First-principles data

crystal	symmetry	functional	average interband contribution to Im(ε) in the 800–2500 nm range
Y6BiP2S3	C2/m	r²SCAN	13
CrMn₂NZn	#123	r²SCAN	30
Mg₂Si₂Y	#123	r²SCAN	22
PtRhW₂	#123	r²SCAN	33
FeMn	#51	r²SCAN	47
Al₃Hf₂NiPt₂Zr	#38	r²SCAN	27
CNTi₄Zn₂	#164	r²SCAN	28
Sr2IrZn	R3m	r2SCAN+rVV10	20
AgAu14Bi	P4/mmm	r²SCAN	51
CoIrSc	#74	r²SCAN	46
MnTe2	R-3m	r2SCAN+rVV10	19
Fe₃InS₂Sn	#166	r²SCAN	28